Computed values

We ran r²SCAN + SOC on electron carriers in niobium dioxide (NbO$_{2}$) (I4$_{1}$/a, no. 88) (remark: The undoped crystal's own electrons and holes change the coefficient by 10 μV/K or more up to 10¹⁹ per cm³ at 600 K and up to 10²⁰ at 900 K, and the second set's often at heavier doping and lower temperature too. Those values hang on the gap, and on giving electrons and holes the same relaxation time. r2SCAN usually makes a gap too narrow. HSE06 gives these bands a gap of 1.27 eV) and found that its highest power factor over relaxation time (300 K) is 13 ×10¹⁰ W/(m K² s), its highest power factor over relaxation time (600 K) is 37 ×10¹⁰ W/(m K² s) and its highest power factor over relaxation time (900 K) is 62 ×10¹⁰ W/(m K² s).
When Pd$_{5}$Bi$_{4}$ (C2/m, no. 12) is calculated with DFT-r2SCAN, the resistivity times mean free path along worst axis is 20.5 ×10⁻¹⁶ Ω m².
We ran DFT-r2SCAN on CaPtF$_{5}$ (C2/c, no. 15) and found that its field gradient Vzz (Ca) is -2.20 ×10²¹ V/m², its field gradient's asymmetry (Ca) is 0.63, its quadrupole coupling size (Ca) is 2.17 MHz and its highest NQR line (Ca) is 0.445 MHz.
We ran PET-OMat-S (machine-learned potential) on Zr2PtNi (P21/m) and found that its volume is 18.1 Å³ per atom.
We ran r²SCAN+rVV10 on Cd(O$_{2}$)Cl$_{2}$ (C2/m, no. 12) and found that its electrons per atom (filled shells, Cd 4d) is 10, its band centre from the valence band top (filled shells, Cd 4d) is -7.24 eV, its electrons per atom (filled shells, Cl 3p) is 5.6, its band centre from the valence band top (filled shells, Cl 3p) is -2.21 eV, its electrons per atom (filled shells, O 2p) is 3.7 and its band centre from the valence band top (filled shells, O 2p) is -4.55 eV.
We ran DFT-r2SCAN on a substitutionally disordered alloy of Zr$_{2}$Co$_{0.5}$Ir$_{0.5}$ (I4/mcm, no. 140) and found that its formation energy is -0.45 eV per atom.
We ran rVV10 on a nanosheet of Zr$_{2}$TiPdTe$_{8}$ (Pm, no. 6) (1 layer) and found that its cleavage energy is 0.45 J/m².
When xenon (Xe) (P6$_{3}$/mmc, no. 194) is calculated with rev-vdW-DF2, the volume is 59.8 Å³ per atom.